First-principles data

With r²SCAN+rVV10, we obtain for TlSrInCl6 (P-31c) an average volume per atom of 31.3 Å³/atom. With r²SCAN shifted to the HSE06 gap, we obtain for CdCu2GeSe2S2 (Fmm2) a refractive index na at 589 nm of 3.11, a n (E ∥ b, λ = 589 nm) of 3.21 and an index of refraction for c-polarized light (589 nm) of 3.33. With r²SCAN+rVV10, we obtain for Au(111) on Ga-ended Ti2GaC(0001) (211 MAX structure) (remark: this method failed its lab check) an interfacial cleavage energy of 2.68 J/m², a work of adhesion (capped at twice the metal surface energy) of 2.45 J/m² and a Young contact angle θY of 0 deg. Calculations on Ni4Pd (I4/m) with DFT-r2SCAN yield an average volume per atom of 11.5 Å³/atom. Calculations on Sn4HfSe10 (P-3m1) (uniaxial strain ε = -4.5% along [1-100]) with sX-LDA yield a calculated Eg^dir of 1.186 eV. With r²SCAN+rVV10, we obtain for non-crystalline Se0.72Te0.2Ge0.08 (remark: a learned potential made the glass) a harmonic cV at 100 K of 0.210 J/(g K), a harmonic cV at 150 K of 0.243 J/(g K), a harmonic cV at 200 K of 0.258 J/(g K), a harmonic cV at 250 K of 0.266 J/(g K), a harmonic cV at room temperature of 0.271 J/(g K) and a harmonic cV at 400 K of 0.276 J/(g K). Calculations on Hf3CdHg2Ga6 (C2/m) (at 12 GPa) with DFT-PBEsol yield a density of states within about 0.4 eV of the Fermi energy of 0.290 states/eV per atom. Calculations on GaMn2Ge (I4mm) with DFT-r2SCAN yield a mass density of 6.67 g/cm^3, a signed distance to the hull of all other phases (positive above) of 88 meV/atom, a cohesion energy of 3.40 eV atom⁻¹ and a density of states at the Fermi level of 0.32 per eV per atom. With DFT-r2SCAN, we obtain for PdMg8 (I4/mmm) a G of 24 GPa and a modulus of elasticity in tension of 61 GPa. With DFT-r2SCAN, we obtain for β-W-type InNb3 (remark: has imaginary modes; without LO-TO splitting) a highest optical phonon frequency at Γ of 198 cm-1. With DFT-r2SCAN, we obtain for Pd6ZrSi4 (P-6m2) an interband part of Im ε(ω) at a photon energy of 0.5 eV of 38, an interband part of Im ε(ω) at a photon energy of 0.75 eV of 45, an interband part of Im ε(ω) at a photon energy of 1 eV of 28, an interband part of Im ε(ω) at a photon energy of 1.25 eV of 24, an interband part of Im ε(ω) at a photon energy of 1.5 eV of 23 and an interband part of Im ε(ω) at a photon energy of 2 eV of 17. With DFT-HSE06, we obtain for SrAl2Te4 (Cccm) a calculated direct gap Eg^dir of 2.33 eV, a calculated band gap with SOC of 2.01 eV and a calculated lowest direct energy gap with spin–orbit effects of 2.25 eV. With DFT-r2SCAN, we obtain for Ga2Pt4MgY (R-3m) a real part of the dielectric function at 633 nm of -10 and an ε″(633 nm) of 17. With r²SCAN+rVV10 with HSE06 band edges, we obtain for Br on Se's site in 3R-MoSe2 (R3m) (site 3a at 0 0 0.42) a transition level ε(+1/0) measured from the VBM of 1.19 eV and a transition level ε(+1/0) measured down from the CBM of 0.22 eV. Calculations on ZnPt2Mg (P4/mmm) with DFT-r2SCAN yield an interband part of Im ε(ω) at a photon energy of 3 eV of 11 and an interband part of Im ε(ω) at a photon energy of 5 eV of 6.4. With DFT-r2SCAN, we obtain for a neutral Cr antisite on the Te site (next to 3 Cr and 1 In) in VCr3InTe8 (R3m) (26 atoms per supercell) a density of states within about 0.4 eV of the Fermi energy of 0.362 states/eV per atom, a spin polarisation of the electronic states near the Fermi level of 81.34 %, a total spin magnetic moment of the cell of 26 μ_B and a maximum atom-resolved spin moment of 4.242 μ_B. With DFT-r2SCAN, we obtain for GaRh3Y4 (Pmm2) an unscreened Drude plasma energy of 2.56 eV, a minimum Drude plasma frequency over polarization directions of 1.84 eV, an energy of the lowest-lying plasmon of 12.58 eV, a −ε′/ε″ (633 nm) of 0.24, a solar absorptance of an opaque sample of 40 % and a T_lum (film thickness 10 nm) of 26 %. Calculations on the (0001) surface of Al2Ta6O11 (P-3m1) with DFT-r2SCAN yield a surface ionisation energy of 3.70 eV. Calculations on BaAg2SiSe4 (I222) with r²SCAN+rVV10 and r²SCAN yield a Raman shift of the strongest line of 223 cm-1, an integrated intensity of the strongest Raman line as a percentage of the total of 35, a Raman efficiency of the strongest peak of 1500 ×10⁻⁹ per cm per sr, a Raman scattering efficiency integrated over the whole spectrum of 4300 ×10⁻⁹ per cm per sr and a Tr(ε∞)/3 of 6.61. Calculations on Zr2N2Te (Immm) with DFT (LDA) (remark: doubtful: it includes the strain energy of another functional's geometry) yield a relative energy vs. the P63/mmc polymorph of 78.94 meV/atom. With r²SCAN+rVV10, we obtain for BiPCl (C2/m) a closest P–P contact distance of 2.15 Å, a dNN(Bi–P) of 2.75 Å and a dNN(Bi–Cl) of 2.93 Å. Calculations on F on the Se site in Zn5SeS4 (I-4m2) with DD-RSH-CAM yield a transition level ε(+1/-1) measured from the VBM of 2.70 eV and a transition level ε(+1/-1) measured down from the CBM of 1.01 eV. Calculations on holes in Ag2S (Cmcm) with r²SCAN + SOC yield a maximum PF/τ at room temperature of 28 ×10¹⁰ W/(m K² s), a maximum PF/τ at 600 K of 68 ×10¹⁰ W/(m K² s) and a maximum PF/τ at 900 K of 98 ×10¹⁰ W/(m K² s). With DFT-r2SCAN, we obtain for AuV3C (Pm-3m) an electronic density of states N(EF) with SO coupling of 0.32 per eV per atom. Calculations on La3IrZn3 (C2/m) with DFT-r2SCAN yield an average volume per atom of 24.6 Å³/atom. Calculations on Sn3InSr4 (Pmm2) with DFT-r2SCAN yield a Drude plasma frequency of 2.12 eV, a root-mean-square Fermi velocity of 4.82 ×10⁵ m/s, a ρ0λ product of 56.9 ×10⁻¹⁶ Ω m², a minimum plasma frequency of 0.58 eV, a maximum Drude plasma frequency of 3.10 eV and a resistivity scaling figure of merit ρλ for the best axis of 27.7 ×10⁻¹⁶ Ω m². Calculations on Li2La2Si3 (Cmcm) with DFT-r2SCAN yield an unscreened Drude plasma energy of 1.64 eV, a minimum Drude plasma frequency over polarization directions of 1.17 eV, an energy of the lowest-lying plasmon of 13.44 eV, a solar absorptance of an opaque sample of 53 %, a T_lum (film thickness 10 nm) of 25 % and a hyperbolic bandwidth of 0.00 eV. Calculations on GeSi2As4 (I-42m) with DFT-r2SCAN yield an average electron effective mass of 0.29 m0. With DFT-r2SCAN, we obtain for Ho4Na5Si4O16F (I-4) a one-dimensional rms displacement of Na atoms at 298 K of 0.124 Å, a one-dimensional rms displacement of Ho atoms at 298 K of 0.065 Å, a one-dimensional rms displacement of Si atoms at 298 K of 0.064 Å, a one-dimensional rms displacement of O atoms at 298 K of 0.087 Å and a one-dimensional rms displacement of F atoms at 298 K of 0.099 Å. With r²SCAN + SOC, we obtain for MgHPO3·6H2O (R3) a valence-band spin splitting of 0.00 meV and a magnitude of the conduction-band spin splitting of 0.00 meV. With r²SCAN+rVV10, we obtain for MgRb6S4 (P63mc) (at a temperature of 300 K) an intragrain lattice thermal conductivity along a for a grain size of 100 nm of 0.65 W/m-K, a lattice contribution to the thermal conductivity along b within one grain of size 100 nm of 0.65 W/m-K and a c-axis lattice thermal conductivity of a single 100 nm grain of 0.70 W/m-K. Calculations on Zr on La's site in La3GaO6 (Cmc21) (site 4a at 0 0.11 0) with DD-RSH-CAM yield a transition level ε(+1/-1) measured from the VBM of 5.17 eV and a transition level ε(+1/-1) measured down from the CBM of 1.57 eV.